First-principles data

Formula, Space group, Case, Method, Remark, Result, measured
WFeB, I4/mcm, random alloy, r2SCAN, "The cell didn't keep the structure that is given, since the atoms of one kind of site moved 0.18 Å together, so its values are those of a distorted form", E_form -0.1 eV/atom, -
MgZrTe2, P6_3/mmc, -, r2SCAN, -, harmonic mean of the directional hole effective masses 0.684 mₑ; G_VRH 37.62 GPa; VRH-averaged elastic modulus E 95.45 GPa; single-crystal elastic constant C11 105.2 GPa; single-crystal elastic constant C12 40.03 GPa, -
LiScMg2Cr4Si4, Pm, -, "r²SCAN+DMFT at 600 K with a fixed double counting, paramagnetic", -, gap in the paramagnetic DMFT spectral function 0.0 eV; maximum root-mean-square z component of the instantaneous local moment in DMFT 3.39 μ_B, -
LiNb4O6, Pmmm, -, r2SCAN, -, (ρλ)_max (worst transport axis) 23.4 ×10⁻¹⁶ Ω m², -
CdCoGe2O6, C2/c, -, r²SCAN+U, -, E_form -1.7 eV/atom, -
EuCu2O4, I4_1/a, -, r2SCAN, -, volume 11 Å^3/atom, -
MgO2, Pa-3, -, r2SCAN, -, E_form -1.9 eV/atom, formation enthalpy -148.9 kcal/mol (298 K)
TiRuCoGa, F-43m, -, PBEsol, -, minimum optical phonon frequency ω_min at the Γ point (imaginary modes negative) 228.2 cm-1, -
LiBeSc5V2N8, P3m1, -, r2SCAN, -, E_form -1.7 eV/atom, -
V3O(PO4)3, P2_1/m, -, r²SCAN+U, -, electron effective mass 12.00 mₑ, -
SrV2SbO8, C2/m, -, r²SCAN+U, -, n(O 2p) per atom summed over filled states 4.9; occupied O 2p band centre relative to EF -5.17 eV, -
Zr6IrZn, R-3, -, r2SCAN, -, unscreened free-carrier plasma energy ħω_p 3.28 eV; lowest plasmon energy ħω_pl 15.93 eV; −Re(ε)/Im(ε) at a wavelength of 633 nm 0.24; αs (opaque sample) 36 %; visible light transmittance of a 10 nm film 19 %; hyperbolic bandwidth 0.00 eV, -
Sr2Pd4ZnSi3, P-4m2, -, TM, doubtful: it includes the strain energy of another functional's geometry, E_form -0.7 eV/atom, -
Hg4Te3Se, Pmn2_1, -, HSE06, -, calculated energy band gap 0.0 eV, -
Ta3WRu2, Imma, -, r2SCAN, -, compression modulus 270 GPa, -
V3SnO8, P2, -, LDA+U, -, maximum local spin moment 1.065 μ_B, -